First-principles data

| compound | symmetry | theory | result |
|---|---|---|---|
| AgAu4In | Cmmm | HSE06 | unit cell volume (Z = 2) 218.6 Å³ |
| CuIrNi2 | P4/mmm | HSE06 | unit cell volume (Z = 1) 47.11 Å³; volume per atom 11.78 Å³ |
| Mo2ScSi2 | P4/mbm | LDA | unit cell volume (10 atoms) 147.7 Å³; volume per atom 14.77 Å³ |
| BInP2 | R3m | LDA | unit cell volume (hexagonal axes, Z = 3) 210.2 Å³ |
| Pb3Si5Ge8 | Pmm2 | PET-MAD-S 1.6 (machine-learned potential) | unit cell volume 399.9 Å³; number of formula units Z 1; volume per atom 24.99 Å³ |
| NdAsO4 | I41/a | r2SCAN | unit cell volume 302.9 Å³; number of atoms in the cell 24; volume per atom 12.62 Å³ |
| As2Ba2O7 | P-1 | r2SCAN | unit cell volume 732.2 Å³; number of atoms in the cell 44 |
| Ag2AlF6Na | Fm-3m | HSE06 | unit cell volume (40 atoms) 512.5 Å³ |
| H13P3Si7 | R3m | r2SCAN | unit cell volume (hexagonal axes, 69 atoms) 1225 Å³; volume per atom 17.76 Å³ |
| RuCo2Cu2Al5 | Amm2 | r2SCAN | unit cell volume (Z = 2) 249.1 Å³ |
| Cu4S4Zr | I-42m | SevenNet-0 (machine-learned potential) | unit cell volume 340.7 Å³; number of atoms in the cell 18 |
| ordered Ti0.5Zr0.5O2 | Pmn21 | PBEsol | unit cell volume 138.4 Å³; number of atoms in the cell 12 |